Calculated properties

ScNiRuP2 [I-4m2] by r2SCAN => states at the Fermi level 0.59 per eV per atom